First-principles data

| crystal | symmetry | theory | result |
|---|---|---|---|
| HfTi4Mn | C2/m | DFT (r2SCAN) | field gradient Vzz (Hf) 15.1 ×10²¹ V/m²; field gradient's asymmetry (Hf) 0.63; quadrupole coupling size (Hf) 1231 MHz; highest NQR line (Hf) 253 MHz; field gradient Vzz (Mn) 2.81 ×10²¹ V/m²; field gradient's asymmetry (Mn) 0.60 |
| orthorhombic LaRh₂In₄ | Pnma | DFT (r2SCAN) | field gradient Vzz (La) 8.22 ×10²¹ V/m²; field gradient's asymmetry (La) 0.92; quadrupole coupling size (La) 40.9 MHz; highest NQR line (La) 7.97 MHz |